| compound | symmetry | method | result |
|---|---|---|---|
| IrPO4 | I41md | DFT-PBEsol | volume of the conventional unit cell (24 atoms) 225.4 Å³; volume per atom 9.391 Å³ |
| Zn6STe5 | P-4m2 | PET-MAD-S 1.6 (machine-learned potential) | volume of the conventional unit cell (12 atoms) 322.8 Å³ |
| SrMnFe4O8 | P-31m | r²SCAN+U | volume of the conventional unit cell (Z = 1) 178.8 Å³ |
| Cd5ZnTe6 | R3 | PET-MAD-S 1.6+D3(BJ) (machine-learned potential) | volume of the conventional unit cell (hexagonal axes) 1200 Å³; number of atoms in the cell 36 |
| In4GeSiS4 | P21/m | DFT-HSE06 | volume of the conventional unit cell 556.4 Å³; number of atoms in the cell 20 |
| TaPtTe4 | P2/m | r²SCAN+D3(BJ) | volume of the conventional unit cell (Z = 1) 165.0 Å³; volume per atom 27.51 Å³ |
| ZnMn4O8 | R-3m | SevenNet-l3i5 (machine-learned potential) | volume of the conventional unit cell (hexagonal axes, Z = 3) 468.3 Å³ |
| PbSn3Te2Se2 | Cmmm | DFT-PBEsol | volume of the conventional unit cell 471.1 Å³; number of atoms in the cell 16; volume per atom 29.45 Å³ |
| Pb2SnSe3 | Immm | DFT-r2SCAN | volume of the conventional unit cell (12 atoms) 345.2 Å³ |
| W | Im-3m | DFT-r2SCAN | volume of the conventional unit cell 31.76 Å³; number of atoms in the cell 2 |
| CsCl-type ZrCu | - | DFT-r2SCAN | volume of the conventional unit cell 34.72 Å³; number of formula units Z 1 |
| La3MoAs5 | P1 | r²SCAN+rVV10 | volume of the conventional unit cell (72 atoms) 1829 Å³ |
| Mg6SSe5 | C2/m | DFT (LDA) | volume of the conventional unit cell (Z = 2) 472.0 Å³ |
| Na2TlPS4 | I-42m | MACE-MPA-0 (machine-learned potential) | volume of the conventional unit cell (Z = 2) 413.1 Å³ |
| Zr6ON5 | C2/m | DFT-r2SCAN | volume of the conventional unit cell 289.9 Å³; number of formula units Z 2; volume per atom 12.08 Å³ |
| ZrGeO4 | I-4m2 | MACE-MPA-0+D3(BJ) (machine-learned potential) | volume of the conventional unit cell 153.3 Å³; number of formula units Z 2 |
| TiTeSe | P-3m1 | rev-vdW-DF2 | volume of the conventional unit cell 292.7 Å³; number of formula units Z 4 |
| TmNi4In | F-43m | DFT-r2SCAN | volume of the conventional unit cell (24 atoms) 333.4 Å³; volume per atom 13.89 Å³ |
| SrCuScSe3 | Cmcm | r²SCAN+rVV10 | volume of the conventional unit cell (Z = 4) 536.2 Å³ |
| CdH2F4 | Fddd | DFT-PBEsol | volume of the conventional unit cell (Z = 8) 578.7 Å³ |
| ZrPtRuZn | F-43m | DFT-HSE06 | volume of the conventional unit cell 250.8 Å³; number of atoms in the cell 16 |
| PtAu | P-6m2 | SevenNet-l3i5 (machine-learned potential) | volume of the conventional unit cell (Z = 1) 33.72 Å³ |
| GeSiO4 | Cmcm | DFT-r2SCAN | volume of the conventional unit cell 241.7 Å³; number of formula units Z 4 |
| InAl3PAs3 | Pmm2 | DFT-HSE06 | volume of the conventional unit cell 187.8 Å³; number of atoms in the cell 8 |
| SnGeSb2 | R3m | DFT-PBEsol | volume of the conventional unit cell (hexagonal axes, 12 atoms) 373.4 Å³; volume per atom 31.12 Å³ |
| PtNi2In4 | R-3m | DFT-PBEsol | volume of the conventional unit cell (hexagonal axes) 397.1 Å³; number of atoms in the cell 21 |
| GaGeSe3 | P-31m | r²SCAN+rVV10 | volume of the conventional unit cell 237.6 Å³; number of formula units Z 2 |
| HgAsP | R3m | r²SCAN+rVV10 | volume of the conventional unit cell (hexagonal axes, 9 atoms) 222.4 Å³ |
| TmRhSn | P-62m | DFT-r2SCAN | volume of the conventional unit cell 182.0 Å³; number of formula units Z 3 |
| Fe13Ge3 | Pm-3m | DFT-r2SCAN | volume of the conventional unit cell (16 atoms) 192.6 Å³ |
| CrZrCN | Cm | DFT-PBEsol | volume of the conventional unit cell 82.88 Å³; number of formula units Z 2 |
| CaPd4 | I4/m | DFT-r2SCAN | volume of the conventional unit cell (10 atoms) 166.9 Å³ |